Computed values

| Formula | Theory | Average volume per atom [Å^3/atom] |
|---|---|---|
| L11 CuPt | TM | 13.4 |